{"compound": "Mg4Se3S", "space_group": "R3m, no. 160", "system": "conduction electrons", "method": "HSE06+SOC", "thermoelectric power at 600 K and a carrier density of 1e+18 cm⁻³ [μV/K]": -392, "thermoelectric power at 600 K and a carrier density of 1e+19 cm⁻³ [μV/K]": -203, "thermoelectric power at 600 K and a carrier density of 1e+20 cm⁻³ [μV/K]": -68}
{"compound": "TiFeCoGa", "space_group": "F-43m", "system": "holes", "method": "r2SCAN+SOC", "remark": "The undoped crystal's own electrons and holes change the coefficient by 10 μV/K or more up to 10¹⁹ per cm³ at 300 K, up to 10²⁰ at 600 K and up to 10²⁰ at 900 K, and the second set's often at heavier doping and lower temperature too. Those values hang on the gap, and on giving electrons and holes the same relaxation time. HSE06 gives these bands a gap of 1.01 eV", "thermoelectric power at 600 K and a carrier density of 1e+18 cm⁻³ [μV/K]": 29, "thermoelectric power at 600 K and a carrier density of 1e+19 cm⁻³ [μV/K]": 37, "thermoelectric power at 600 K and a carrier density of 1e+20 cm⁻³ [μV/K]": 89, "thermoelectric power at 600 K and a carrier density of 1e+21 cm⁻³ [μV/K]": 52}
{"compound": "Be4TeO7", "space_group": "F-43m, no. 216", "system": "holes", "method": "HSE06+SOC", "thermoelectric power at 600 K and a carrier density of 1e+18 cm⁻³ [μV/K]": 813, "thermoelectric power at 600 K and a carrier density of 1e+19 cm⁻³ [μV/K]": 614, "thermoelectric power at 600 K and a carrier density of 1e+20 cm⁻³ [μV/K]": 416, "thermoelectric power at 600 K and a carrier density of 1e+21 cm⁻³ [μV/K]": 222}
{"compound": "PtGeSe4", "space_group": "C2/m, no. 12", "system": "holes", "method": "r2SCAN+SOC", "remark": "The undoped crystal's own electrons and holes change the coefficient by 10 μV/K or more up to 10¹⁸ per cm³ at 600 K and up to 10¹⁹ at 900 K, and the second set's often at heavier doping and lower temperature too. Those values hang on the gap, and on giving electrons and holes the same relaxation time. r2SCAN usually makes a gap too narrow. HSE06 gives these bands a gap of 0.94 eV", "thermoelectric power at 600 K and a carrier density of 1e+18 cm⁻³ [μV/K]": 515, "thermoelectric power at 600 K and a carrier density of 1e+19 cm⁻³ [μV/K]": 353, "thermoelectric power at 600 K and a carrier density of 1e+20 cm⁻³ [μV/K]": 170, "thermoelectric power at 600 K and a carrier density of 1e+21 cm⁻³ [μV/K]": 58}